We ran r2SCAN+D3(BJ) on SiAs (R3̄m) and found that its unit-cell volume (hexagonal axes) is 271.2 Å³, its number of formula units Z is 6 and its volume per atom is 22.60 Å³.